First-principles data

[AM05] Cd2HgZn2Te5 [I-4m2]: unit cell volume = 658.0 Å³, number of formula units Z = 2
[r2SCAN+rVV10] MgCdZnO3 [R3m]: unit cell volume (hexagonal axes) = 235.5 Å³, number of formula units Z = 3
[r2SCAN] K₂NaZnF₆ [No. 225]: unit cell volume = 562.2 Å³, number of atoms in the cell = 40
[PET-OMat-S+D3(BJ) (machine-learned potential)] Bi₂Se₃ (bismuth(III) selenide) [No. 12]: unit cell volume = 283.5 Å³, number of formula units Z = 2, volume per atom = 28.35 Å³
[PBEsol] Na₂FeSnS₄ [No. 42]: unit cell volume = 780.3 Å³, number of atoms in the cell = 32
[r2SCAN] Cs₄Pb₃F₁₀ [No. 139]: unit cell volume (34 atoms) = 798.7 Å³
[r2SCAN+rVV10] AgAuSe₃ [No. 15]: unit cell volume (20 atoms) = 521.6 Å³
[PBE] KTaO₃ (KTO) [No. 221]: unit cell volume = 65.37 Å³, number of formula units Z = 1